Computed values

Compound	Symmetry	Theory	Remark	Result
MgScAu$_{2}$	Fm$\bar{3}$m	PBEsol	doubtful: two programs disagree under PBEsol	electron-phonon coupling constant λ 0.434
ZrGe	Fm-3m	r2SCAN	-	electron-phonon coupling constant λ 0.178; electrons' mean free path at 300 K 14.79 nm
WAgNi$_{4}$	F$\bar{4}$3m	r2SCAN	-	electron-phonon coupling constant λ 0.563; electrons' mean free path at 300 K 3.801 nm
V$_{6}$IrNi	Pm$\bar{3}$	r2SCAN	-	electron-phonon coupling constant λ 0.524; electrons' mean free path at 300 K 2.694 nm